DFT results

| crystal | symmetry | method | result |
|---|---|---|---|
| FeTeSe | #31 | PBEsol | unit-cell volume (6 atoms) 108.7 Å³ |
| SmCo2B2 | I4/mmm | r²SCAN | unit-cell volume 126.2 Å³; number of atoms in the cell 10 |
| Sc₂MnH₆ | No. 225 | r²SCAN | unit-cell volume 275.0 Å³; number of atoms in the cell 36 |
| delta-Al<sub>3</sub>Ni<sub>2</sub> | - | PBE | unit-cell volume (5 atoms) 69.42 Å³ |
| Cr<sub>15</sub>Ta<sub>16</sub>O<sub>88</sub>Se | #160 | r²SCAN+rVV10 | unit-cell volume (hexagonal axes, Z = 3) 5047 Å³; volume per atom 14.02 Å³ |
| SnSi<sub>2</sub>CGe<sub>2</sub> | #44 | PBEsol | unit-cell volume (Z = 2) 228.2 Å³; volume per atom 19.01 Å³ |
| Lu2Sc2SiBiTe2 | R-3m | r²SCAN | unit-cell volume (hexagonal axes, 24 atoms) 623.5 Å³ |
| Ta<sub>4</sub>TeSe<sub>7</sub> | #156 | PBE+D3(BJ) | unit-cell volume 259.4 Å³; number of formula units Z 1 |
| cubic Laves phase Al<sub>2</sub>Gd | - | BEEF-vdW | unit-cell volume (Z = 8) 496.3 Å³ |
| ordered In<sub>0.2</sub>Ga<sub>0.8</sub>Sb | #119 | PET-OMAD-S+D3(BJ) (machine-learned potential) | unit-cell volume (20 atoms) 572.3 Å³; volume per atom 28.61 Å³ |
| Pb<sub>3</sub>Ge<sub>3</sub>WO<sub>12</sub> | #146 | PBEsol | unit-cell volume (hexagonal axes, Z = 3) 975.9 Å³ |
| quadruple perovskite Fe<sub>4</sub>Cu<sub>3</sub>YO<sub>12</sub> | #204 | r²SCAN | unit-cell volume (40 atoms) 386.0 Å³ |
| barium copper indium sulfide BaCu<sub>2</sub>InS<sub>4</sub> | #121 | vdW-DF3-opt1 | unit-cell volume 346.7 Å³; number of atoms in the cell 16; volume per atom 21.67 Å³ |
| zinc silicon arsenide | #160 | r²SCAN | unit-cell volume (hexagonal axes) 261.4 Å³; number of formula units Z 3 |
| Nb<sub>4</sub>Mo<sub>3</sub>Ir<sub>2</sub> intermetallic | #164 | r²SCAN+rVV10 | unit-cell volume 145.5 Å³; number of atoms in the cell 9 |
| BN | P-6m2 | rev-vdW-DF2 | unit-cell volume 35.35 Å³; number of atoms in the cell 4; volume per atom 8.838 Å³ |
| MgPb2S3 | Immm | r²SCAN | unit-cell volume 285.2 Å³; number of formula units Z 2 |
| rock-salt cesium chloride | #225 | PBE+D3(BJ) | unit-cell volume 338.5 Å³; number of atoms in the cell 8 |
| ZnSnSi<sub>2</sub>O<sub>6</sub> | #146 | rev-vdW-DF2 | unit-cell volume (hexagonal axes, Z = 3) 383.3 Å³; volume per atom 12.78 Å³ |
| barium zinc oxide BaZn<sub>4</sub>O<sub>5</sub> | #29 | r²SCAN | unit-cell volume 1082 Å³; number of atoms in the cell 80 |
| 211 MAX phase AlNb<sub>2</sub>C | - | PBEsol | unit-cell volume (8 atoms) 114.3 Å³ |
| 3C-silicon carbide | - | LDA | unit-cell volume 81.06 Å³; number of formula units Z 4; volume per atom 10.13 Å³ |
| ordered Ta<sub>0.5</sub>Nb<sub>0.5</sub>N | #7 | PBEsol | unit-cell volume (8 atoms) 85.22 Å³; volume per atom 10.65 Å³ |
| Ta2SiGe | Amm2 | PBEsol | unit-cell volume 125.2 Å³; number of formula units Z 2 |
| MgPbLi<sub>2</sub>P<sub>2</sub>O<sub>8</sub> | #147 | SevenNet-0 (machine-learned potential) | unit-cell volume 156.9 Å³; number of atoms in the cell 14; volume per atom 11.20 Å³ |
| rock-salt SnSe | Fm-3m | PBEsol | unit-cell volume (Z = 4) 210.8 Å³; volume per atom 26.35 Å³ |
| yttrium germanide YGe<sub>2</sub> | #65 | r²SCAN | unit-cell volume 512.4 Å³; number of formula units Z 8 |
| Ag<sub>3</sub>Cs<sub>2</sub>I<sub>2</sub>Br<sub>3</sub> | #12 | HSE06 | unit-cell volume (Z = 2) 758.9 Å³ |
| BTeF | #160 | PET-MAD-S 1.6+D3(BJ) (machine-learned potential) | unit-cell volume (hexagonal axes) 175.8 Å³; number of atoms in the cell 9 |
| TaTi<sub>3</sub>CN<sub>3</sub> | #123 | r²SCAN+SOC | unit-cell volume 79.51 Å³; number of atoms in the cell 8 |
| C<sub>12</sub>H<sub>8</sub>N<sub>2</sub>S<sub>4</sub> | #2 | HSE06+D3(BJ) | unit-cell volume 303.6 Å³; number of atoms in the cell 26; volume per atom 11.68 Å³ |
| Ag<sub>2</sub>GeS<sub>2</sub>Te | #36 | PBEsol | unit-cell volume 583.1 Å³; number of atoms in the cell 24; volume per atom 24.29 Å³ |